Calculated properties

With r2SCAN+rVV10, we obtain for a stack of two TeO2 monolayers (remark: this method failed a lab check: normal stiffness) a normal stiffness of 96.6 GPa/nm.